According to r2SCAN+rVV10, PtPdBa4Cl2 (P2/m) has a dNN(Ba–Pt) of 3.11 Å, a dNN(Ba–Pd) of 3.14 Å and a dNN(Ba–Cl) of 3.34 Å.
According to r2SCAN+rVV10, C13H14MnNO3 (C2) has an average volume per atom of 9.1 A^3/atom.
At the r2SCAN+rVV10 level, ZnFe2MnN (P4/mmm) ((110) in-plane biaxial strain of +1%) shows an average volume per atom of 11.5 A^3/atom.
At the DFT-HSE06 level, Zn2IrMg (P4/mmm) shows a calculated electronic band gap of 0.00 eV.
According to DFT-r2SCAN, Ca2Co3Ir2B4 (Fmmm) has an absolute value of eQV_zz/h at the boron nucleus of 0.715 MHz and a highest ν_NQR(B) of 0.372 MHz.
At the DFT-r2SCAN level, SrNa2SiS4 (I-42m) shows an average volume per atom of 23.4 A^3/atom.
At the DFT-r2SCAN level, ZnLaGe (I4_1md) shows a mean Bader basin volume V_Bader of La of 23.6 Å^3, a mean Bader basin volume V_Bader of Zn of 19.5 Å^3 and a mean Bader basin volume V_Bader of Ge of 26.2 Å^3.
According to PET-OMat-S (machine-learned potential), PbGe2Si5 (Pmm2) (pressure: 6 GPa) has an average volume per atom of 21.7 A^3/atom.
At the DFT-PBEsol level, ordered ZnS0.25Te0.75 (Cm) shows a bulk elastic modulus of 55 GPa.
According to r2SCAN+rVV10, the (10-10) surface plane of wurtzite gallium(III) antimonide (P6_3mc) (GaSb termination above GaSb) has a surface energy σ of 0.59 J/m^2.
At the DFT-r2SCAN level, GaTi4P (P4/mcc) shows a n(Ti 3d) per atom summed over filled states of 3.0, a band center ε_3d − EF of occupied Ti states of -1.25 eV, a n(Ga 4s) per atom summed over filled states of 1.1, a band center ε_4s − EF of occupied Ga states of -6.83 eV, a n(Ga 4p) per atom summed over filled states of 2.6 and a band center ε_4p − EF of occupied Ga states of -2.64 eV.
According to DFT-r2SCAN, LaRh5Si2 (Immm) has an elastic stiffness constant C44 of 44.2 GPa, an elastic stiffness constant C55 of 119 GPa and an elastic stiffness constant C66 of 66.4 GPa.
At the r2SCAN+SOC level, Pd9AlIn2 (Immm) shows an electronic density of states near the Fermi level (within about 0.4 eV) of 0.459 states/eV per atom.
According to DFT-r2SCAN, Ta5Tc4Os (P4/mmm) has a density of states at the Fermi energy including spin-orbit interaction of 0.26 per eV per atom.
According to DFT-r2SCAN, Ga2SeS2 (Cc) has an energy above the convex hull of 2 meV/atom, a cohesive energy Ec of 3.60 eV atom⁻¹ and a density ρ of 4.03 g cm⁻³.
According to DFT-r2SCAN, Al8Rh2Ge (C2/m) has an interband part of Im ε(ω) at a photon energy of 0.5 eV of 44, an interband part of Im ε(ω) at a photon energy of 0.75 eV of 26, an interband part of Im ε(ω) at a photon energy of 1 eV of 28, an interband part of Im ε(ω) at a photon energy of 1.25 eV of 30, an interband part of Im ε(ω) at a photon energy of 1.5 eV of 31 and an interband part of Im ε(ω) at a photon energy of 2 eV of 36.